DFT results

Crystal, Symmetry, Case, experiment, Theory, Remark, Result
Sc4AuSnO, Cmcm, -, -, r2SCAN, -, C_abs/V of a small sphere in water (400–700 nm) 19 μm²/μm³; C_abs/V of a small sphere in water (700–1350 nm) 6.0 μm²/μm³
V2Cr4O9, "P-3c1, #165", -, -, r2SCAN+U, -, frequency of the highest phonon mode 705 1/cm; average phonon frequency 407 1/cm; Debye temperature from the first moment of the phonon density of states 780 K; largest phonon DOS gap 0 1/cm; ZPE 75.6 meV atom⁻¹; mass-specific isochoric heat capacity at 298 K 0.596 kJ/(kg K)
PaNiCa2O6, "C2/m, #12", -, -, r2SCAN+U shifted to the HSE06 gap, -, theoretical E_onset − E_g 0.11 eV; energy at which direct absorption first reaches 10 per micrometre 3.19 eV; α_direct at λ = 589 nm 0.00 per μm; theoretical maximum power conversion efficiency of a 0.5 μm thick solar cell from direct absorption 11.7 %
Ti4N3, "I4/mmm, #139", -, -, r2SCAN, -, lightness (L*) 80; CIELAB a* 0.00; b* 0.00; C* (CIELAB color) 1
ZnW2O4, "Fd-3m, #227", -1.5% biaxial strain parallel to (111), -, r2SCAN, -, lowest ω_opt(Γ) (< 0 if imaginary) -408.1 1/cm
Ba2MgB2O6, "R-3m, #166", "Mg antisite on the Ba site (Mg_Ba), under the most favorable growth conditions for the defect", -, r2SCAN with HSE06 band edges, -, charge-state -1 formation energy (E_F at the VB maximum) 6.44 eV; charge-state -2 formation energy (E_F at the VB maximum) 11.99 eV
HfTi5C3, C2/m, -, -, HSE06, -, electronic density of states near the Fermi level (within about 0.4 eV) 0.430 states/eV per atom
InRh2As, "P2_1/c, #14", -, -, r2SCAN+rVV10, -, net magnetization 0.0 Bohr magnetons per atom
CeSrRb2Br8, "P2/m, #10", -, -, r2SCAN+rVV10, -, valence-band hole effective mass at an angle of 6° to the reciprocal axis c* 10 m0
Ga2Pt4Nb3, "C2/m, #12", -, -, r2SCAN, -, DOS at the Fermi level 0.31 per eV per atom
SrNi3, R-3m, -, -, r2SCAN, -, largest site-resolved magnetic moment 0.54 Bohr magnetons; μ_0M 0.20 T; magnitude of the spin polarization at the Fermi level 58 %
Rh2Ni2TiHf2As4, "Pm, #6", at a temperature of 300 K, -, r2SCAN, "metallic, and in good metals electrons carry most of the heat; the lattice part leaves out scattering by electrons, so may be too high", "lattice thermal conductivity along the a axis within a single 100 nm grain 2.0 W/m·K; b-axis lattice thermal conductivity of a single 100 nm grain 2.9 W/m·K; single-grain lattice thermal conductivity κ_l (c axis, 100 nm grain) 2.5 W/m·K"
TiSe2, "R-3m, #166", -, "TiSe2 (P-3m1): cohesive energy 4.49 eV per atom (heats of formation); TiSe2 (hexagonal, P-3m1): density 5.26 g/cm³", r2SCAN+rVV10, -, density ρ 5.01 g/cm^3; E_compound − E_competing phases 11 meV atom⁻¹; E_coh 4.73 eV per atom; DOS(E_F) 0.18 per eV per atom
Na5Nd4Si4O16F, I-4, -, -, r2SCAN, -, centre of the most intense infrared absorption band 927 1/cm; intensity of the strongest IR band 4183 km/mol; ΣI_IR 18011 km/mol; highest infrared-active longitudinal optical mode frequency 1031 1/cm
BiYO4, "P2_1/c, #14", -, -, r2SCAN, -, frequency of the highest phonon mode 678 1/cm; highest LO phonon frequency at Γ 678 1/cm; average phonon frequency 325 1/cm; Debye temperature from the first moment of the phonon density of states 623 K; largest phonon DOS gap 0 1/cm; ZPE 60.4 meV atom⁻¹
ScBiO3, "Pnma, #62", electron carriers, -, r2SCAN + spin-orbit coupling, -, Seebeck coefficient S at T = 900 K and doping concentration 1e+18 cm⁻³ -786 μV/K; Seebeck coefficient S at T = 900 K and doping concentration 1e+19 cm⁻³ -588 μV/K; Seebeck coefficient S at T = 900 K and doping concentration 1e+20 cm⁻³ -389 μV/K; Seebeck coefficient S at T = 900 K and doping concentration 1e+21 cm⁻³ -192 μV/K